Within DFT (r2SCAN), the Mo-Cr-Rh compound Mo3CrRh6 (space group P21/m) is found to have an energy above hull (E_hull) of 34 meV atom⁻¹, an atomization energy per atom of 5.50 eV atom⁻¹, a D(EF) of 0.68 per eV per atom, a Sommerfeld constant without mass enhancement of 16.0 mJ/(mol K²) and a density of 11.28 g/cm3. Within DFT (r2SCAN), NaZn13-type LaCu13 is found to have an energy above hull (E_hull) of 0.0 meV atom⁻¹, an atomization energy per atom of 3.97 eV atom⁻¹, a D(EF) of 0.32 per eV per atom, a Sommerfeld constant without mass enhancement of 10.4 mJ/(mol K²) and a density of 8.48 g/cm3. the strontium rhodium copper antimonide Sr2Rh4CuSb3 (space group P-4m2) was studied in DFT (r2SCAN), where its energy above hull (E_hull) equals 0.0 meV atom⁻¹, its atomization energy per atom equals 4.36 eV atom⁻¹, its D(EF) equals 0.62 per eV per atom, its Sommerfeld constant without mass enhancement equals 14.5 mJ/(mol K²), its density equals 8.07 g/cm3 and its formation energy with SOC equals -0.667 eV atom⁻¹. Within DFT (r2SCAN), Zr5Zn2 (space group C2/c) is found to have an energy above hull (E_hull) of 55 meV atom⁻¹, an atomization energy per atom of 4.61 eV atom⁻¹, a D(EF) of 0.66 per eV per atom, a Sommerfeld constant without mass enhancement of 10.85 mJ/(mol K²) and a density of 6.79 g/cm3. Within DFT (r2SCAN), MgRh6Zn (space group C2/m) is found to have an energy above hull (E_hull) of 36 meV atom⁻¹, an atomization energy per atom of 4.69 eV atom⁻¹, a D(EF) of 0.65 per eV per atom, a Sommerfeld constant without mass enhancement of 12.32 mJ/(mol K²) and a density of 10.59 g/cm3. Within DFT (r2SCAN), the Nb-Mn-Pd compound Nb2MnPd9 (space group P4/mmm) is found to have an energy above hull (E_hull) of 22 meV atom⁻¹, an atomization energy per atom of 4.84 eV atom⁻¹, a D(EF) of 0.24 per eV per atom, a Sommerfeld constant without mass enhancement of 6.7 mJ/(mol K²) and a density of 10.92 g/cm3. the Rh-Ir-Pt compound Rh2IrPt (space group R-3m) was studied in DFT (r2SCAN), where its energy above hull (E_hull) equals 21 meV atom⁻¹, its atomization energy per atom equals 5.95 eV atom⁻¹, its D(EF) equals 1.23 per eV per atom, its Sommerfeld constant without mass enhancement equals 11.56 mJ/(mol K²), its density equals 17.29 g/cm3 and its formation energy with SOC equals -0.036 eV atom⁻¹. the iridium niobium sulfide IrNb9S20 (space group P-1) was studied in r²SCAN+rVV10, where its energy above hull (E_hull) equals 52 meV atom⁻¹, its atomization energy per atom equals 5.45 eV atom⁻¹, its D(EF) equals 0.31 per eV per atom, its Sommerfeld constant without mass enhancement equals 22.2 mJ/(mol K²), its density equals 4.70 g/cm3 and its formation energy with SOC equals -1.110 eV atom⁻¹. the cobalt zinc aluminum boride Co5ZnAl2B2 (space group P4/mbm) was studied in DFT (r2SCAN), where its energy above hull (E_hull) equals 47 meV atom⁻¹, its atomization energy per atom equals 4.76 eV atom⁻¹, its D(EF) equals 0.27 per eV per atom, its Sommerfeld constant without mass enhancement equals 6.4 mJ/(mol K²) and its density equals 7.23 g/cm3. the Ti-Pt-Cu compound Ti5Pt6Cu (space group Immm) was studied in DFT (r2SCAN), where its energy above hull (E_hull) equals 41 meV atom⁻¹, its atomization energy per atom equals 6.02 eV atom⁻¹, its D(EF) equals 0.55 per eV per atom, its Sommerfeld constant without mass enhancement equals 15.6 mJ/(mol K²), its density equals 13.58 g/cm3 and its formation energy with SOC equals -0.892 eV atom⁻¹. Within DFT (r2SCAN), the Sc-Rh-Cu compound Sc4Rh3Cu (space group P4/mmm) is found to have an energy above hull (E_hull) of 5 meV atom⁻¹, an atomization energy per atom of 5.41 eV atom⁻¹, a D(EF) of 0.39 per eV per atom, a Sommerfeld constant without mass enhancement of 7.36 mJ/(mol K²) and a density of 6.87 g/cm3. Within DFT (r2SCAN), the yttrium nickel germanide Y11Ni4Ge6 (space group C2/m) is found to have an energy above hull (E_hull) of 2 meV atom⁻¹, an atomization energy per atom of 4.96 eV atom⁻¹, a D(EF) of 0.58 per eV per atom, a Sommerfeld constant without mass enhancement of 28.8 mJ/(mol K²) and a density of 5.77 g/cm3. the Ru-Rh compound RuRh3 (space group P4/mmm) was studied in DFT (r2SCAN), where its energy above hull (E_hull) equals 18 meV atom⁻¹, its atomization energy per atom equals 5.64 eV atom⁻¹, its D(EF) equals 1.19 per eV per atom, its Sommerfeld constant without mass enhancement equals 11.24 mJ/(mol K²) and its density equals 12.45 g/cm3. Measurements on Rh0.75Ru0.25 (alloy, Fm-3m) find a Sommerfeld coefficient of 4.385 mJ/(mol K²) (low-temperature specific heat). Within DFT (r2SCAN), the Fe-Rh-Pt compound Fe2RhPt (space group I4/mmm) is found to have an energy above hull (E_hull) of 13 meV atom⁻¹, an atomization energy per atom of 5.39 eV atom⁻¹, a D(EF) of 0.53 per eV per atom, a Sommerfeld constant without mass enhancement of 5.00 mJ/(mol K²), a density of 12.57 g/cm3 and a formation energy with SOC of -0.268 eV atom⁻¹. the Y-Mg-Pd-Zn compound Y2MgPd5Zn2 (space group P4/mbm) was studied in DFT (r2SCAN), where its energy above hull (E_hull) equals 75 meV atom⁻¹, its atomization energy per atom equals 4.06 eV atom⁻¹, its D(EF) equals 0.44 per eV per atom, its Sommerfeld constant without mass enhancement equals 10.3 mJ/(mol K²) and its density equals 8.18 g/cm3. Rb2AgCl2F2 (space group I4/mmm) was studied in DFT (r2SCAN), where its energy above hull (E_hull) equals 0.0 meV atom⁻¹, its atomization energy per atom equals 3.18 eV atom⁻¹, its D(EF) equals 0.12 per eV per atom, its Sommerfeld constant without mass enhancement equals 2.03 mJ/(mol K²) and its density equals 3.94 g/cm3.